DFT results

HfZrTiS6 (P3m1) / HSE06+D3(BJ) / volume of the unit cell (9 atoms) 181.7 Å³
Ru2Rh (Cmcm) / DFT (PBEsol) / volume of the unit cell 160.3 Å³ / number of atoms in the cell 12 / volume per atom 13.36 Å³
Li4AgF5 (R-3m) / PET-MAD-S 1.6 (machine-learned potential) / volume of the unit cell (hexagonal axes, 30 atoms) 276.2 Å³
SnSe3 (P4/nmm) / r2SCAN-L (remark: doubtful: it relaxed to a cell whose proportions differ from the given one's by over 8%) / volume of the unit cell (8 atoms) 211.6 Å³ / volume per atom 26.45 Å³